Calculations on LiZn2BO4 (Pmn21, no. 31) with DFT-r2SCAN yield a unit cell volume of 152.2 Å³, a number of atoms in the cell of 16 and a volume per atom of 9.510 Å³.
Calculations on SrCaRh4Sn4 (Cmmm, no. 65) with DFT-PBEsol yield a unit cell volume of 433.2 Å³ and a number of formula units Z of 2.
With rVV10, we obtain for HfWS2Te2 (P-6m2, no. 187) a unit cell volume of 146.0 Å³, a number of formula units Z of 1 and a volume per atom of 24.34 Å³.
With DFT-HSE06, we obtain for wurtzite GaN (P63mc, no. 186) a conventional cell volume (Z = 2) of 45.64 Å³ and a volume per atom of 11.41 Å³.